## Ti₃Au₂In (space group P4/mmm), neutral In self-interstitial (Inᵢ), 24-atom supercell, elemental reference states
AM05 results
remark: doubtful: it includes the strain energy of another functional's geometry
formation energy: 3.45 eV

## Ti₂₂Ta₂O₄₉ (space group Pmm2), neutral vacancy on the O sublattice (VO), O-rich
r2SCAN+U results
formation energy: 0.32 eV